Calculated properties

At the r2SCAN+U level, La8Mg4Ga2Ge2O23 in P1 shows a volume of the conventional unit cell of 476.2 Å³ and a number of formula units Z of 1.
According to GFN1-xTB (tight binding), Ga₅As₄Sb in Cm has a volume of the conventional unit cell of 500.1 Å³, a number of formula units Z of 2 and a volume per atom of 25.00 Å³.
According to r2SCAN, MgSc₆S₈ in Fm3̄m has a volume of the conventional unit cell (Z = 4) of 1121 Å³.
At the PBE level, LaCrOSe₂ in Pnma shows a volume of the conventional unit cell (Z = 4) of 392.2 Å³.